{"compound": "C22H30CoN12O8", "space_group": "P-1", "method": "HSE06", "calculated bandgap [eV]": 4.16}
{"compound": "orthorhombic CaNiAsO5H", "space_group": "P212121, orthorhombic", "method": "HSE06", "calculated bandgap [eV]": 4.26}